Computed values

r²SCAN run on orthorhombic strontium lanthanum gold oxide (SrLaAuO3) (space group Cmcm) finished: distance to the next valence band = 0.07 eV
HSE run on tetragonal Rb2NbSBr5 (space group I4mm) finished: calculated least direct gap = 2.20 eV, calculated band gap with spin-orbit coupling = 2.09 eV
r2SCAN+rVV10 run on monoclinic magnesium tetrachloroaluminate (space group C2/c) finished: electron effective mass = 0.47 electron masses
r²SCAN run on tetragonal nickel cobalt germanide (Ni2CoGe) (space group P4/mmm) finished: unscreened plasma energy of free electrons = 3.15 eV, lowest plasmon = 18.39 eV, plasmonic quality −ε1/ε2 at 633 nm = 0.31, sunlight absorbed by an opaque piece = 36 %, daylight through a 10 nm film = 17 %, mean interband ε2 from 800 to 2500 nm = 46